r2SCAN gives Y3NiAl3Si2 [P-62m] an imaginary part of the dielectric constant due to interband transitions at 0.5 eV of 28, an imaginary part of the dielectric constant due to interband transitions at 0.75 eV of 9.6, an imaginary part of the dielectric constant due to interband transitions at 1 eV of 15, an imaginary part of the dielectric constant due to interband transitions at 1.25 eV of 19, an imaginary part of the dielectric constant due to interband transitions at 1.5 eV of 25 and an imaginary part of the dielectric constant due to interband transitions at 2 eV of 18.